Calculated properties

We ran DFT (r2SCAN) on Sc2Ni2Zn (space group P4/mbm) and found that its energy above the hull (EAH) is 67 meV/atom, its cohesive energy (E_coh) is 4.19 eV per atom, its density of states at the Fermi level is 0.81 per eV per atom, its bare Sommerfeld coefficient is 9.60 mJ/(mol K²) and its mass density is 5.74 g/cm³. We ran DFT (r2SCAN) on MgPt2Zn (space group I4/mmm) and found that its energy above the hull (EAH) is 0.0 meV/atom, its cohesive energy (E_coh) is 4.42 eV per atom, its density of states at the Fermi level is 0.22 per eV per atom, its bare Sommerfeld coefficient is 2.12 mJ/(mol K²), its mass density is 13.52 g/cm³ and its formation energy per atom including spin-orbit coupling is -0.745 eV per atom. We ran r2SCAN+rVV10 on Y6ZnTe3Se2 (space group C2/m) and found that its energy above the hull (EAH) is 0.0 meV/atom, its cohesive energy (E_coh) is 4.96 eV per atom, its density of states at the Fermi level is 0.35 per eV per atom, its bare Sommerfeld coefficient is 10.0 mJ/(mol K²), its mass density is 5.91 g/cm³ and its formation energy per atom including spin-orbit coupling is -1.568 eV per atom. We ran DFT (r2SCAN) on V8Co (space group I4/mmm) and found that its energy above the hull (EAH) is 4 meV/atom, its cohesive energy (E_coh) is 4.74 eV per atom, its density of states at the Fermi level is 1.11 per eV per atom, its bare Sommerfeld coefficient is 23.58 mJ/(mol K²) and its mass density is 6.70 g/cm³.